Simulation summary

Task: estimate the HSE06 hybrid DFT result for monoclinic Na$_{2}$LiFe$_{3}$O$_{6}$ (sodium lithium iron oxide) in C2/m (remark: doubtful: the cell and its end members may not have kept one structure).
Answer: NaFeO$_{2}$–LiFeO$_{2}$ mixing energy (R$\bar{3}$m endmembers as reference) 18.10 meV/atom

Task: estimate the r²SCAN+U result for La3MnGa5O14 in P321.
Answer: magnetization M 0.00 Bohr magnetons per atom

Q: What does r2SCAN meta-GGA give for orthorhombic Zr$_{3}$O$_{3}$N$_{2}$ in Cmc2$_{1}$?
A: The largest electro-optic tensor element r$_{ij}$ is 4.49 pm/V, the largest EO figure of merit n³r is 52.1 pm/V and the max. EO figure of merit n³r/ε$_{r}$ (ε$_{r}$ parallel to the field) is 2.45 pm/V.

Q: What does HSE06 hybrid DFT give for F on O's site next to a vacancy of Sc in cubic Sc2O3 in Ia-3 (remark: the host may rearrange around F_O–v_Sc(+2))?
A: The net magnetic moment of the defect with charge +2 is 2 μB.